First-principles data

When Ru₈GaGe₂ (#71) is calculated with PET-OMat-S (machine-learned potential), the cell volume (22 atoms) is 314.8 Å³.

When SnGe7 (P-4m2) is calculated with DFT (PBEsol), the cell volume is 194.1 Å³, the number of formula units Z is 1 and the volume per atom is 24.26 Å³.

We ran r2SCAN meta-GGA on ScRu₂ (#227) and found that its cell volume (24 atoms) is 389.0 Å³.

We ran DFT (PBEsol) on Si4C3Ge (Amm2) and found that its cell volume (16 atoms) is 201.3 Å³ and its volume per atom is 12.58 Å³.